Zn5Pt11Pd8 in P4/mmm by r2SCAN -> cell volume V (Z = 1) 352.3 Å³